Computed values

crystal & space group & theory & result \\
\hline
Zr6IrCo & #139 & MACE-MPA-0 (machine-learned potential) & E_f -0.28 eV atom⁻¹ \\
PbHg2ZnTe4 & #160 & CAM-B3LYP+SOC & calculated electronic band gap 2.70 eV \\
FePd2Te2 & #72 & r2SCAN & principal EFG component Vzz at the Fe site -9.33 ×10²¹ V/m²; Fe-site field-gradient asymmetry parameter 0.10; principal EFG component Vzz at the Pd site -4.35 ×10²¹ V/m²; Pd-site field-gradient asymmetry parameter 0.43; unsigned quadrupole coupling constant (QCC) of Pd 69.3 MHz; highest Pd NQR frequency 20.1 MHz \\
SrNiF4 & #14 & r2SCAN+U shifted to the HSE06 gap & 589 nm index of refraction with vibration direction approximately normal to (100) 1.50; refractive index along the b axis at 589 nm 1.52; principal index of refraction at λ = 589 nm with vibration direction 3° from c 1.52 \\